DFT results

formula  symmetry  functional  remark  result
NiCoMoS$_{4}$  I$\bar{4}$2d  r2SCAN+rVV10  -  unit-cell volume 1793 Å³; number of formula units Z 16
Ruddlesden-Popper distrontium iridium tetroxide  -  r2SCAN meta-GGA  -  unit cell volume (56 atoms) 777.3 Å³
CSi$_{7}$  Pm  PET-OMat-S (machine-learned potential)  -  cell volume V (8 atoms) 139.9 Å³; volume per atom 17.48 Å³
Ce$_{2}$Rh$_{3}$Be  R$\bar{3}$m  r2SCAN meta-GGA  -  unit cell volume (hexagonal axes, 18 atoms) 304.2 Å³
LiLa$_{2}$FeO$_{6}$  R$\bar{3}$  r2SCAN+rVV10  not the ground state  unit cell volume (hexagonal axes, Z = 3) 331.9 Å³
ZnBe3Te4  I212121  r2SCAN meta-GGA  -  cell volume 769.3 Å³; number of formula units Z 4
C14H14CdCl2N2O  P-1  r2SCAN+rVV10  -  cell volume V (68 atoms) 735.1 Å³
NbV$_{2}$  Fd$\bar{3}$m  PET-OMat-S (machine-learned potential)  -  unit cell volume 367.0 Å³; number of formula units Z 8